First-principles data

Formula  Space group  Theory  Magnetic moment per atom [μB per atom]
rhombohedral MnCoF6  R-3  r2SCAN+rVV10  0.00